Crystal	Symmetry	Functional	Cell volume (16 atoms) [Å³]	Volume per atom [Å³]
Sn3Cu2Mg3	Cmmm	r2SCAN meta-GGA	332.5	20.78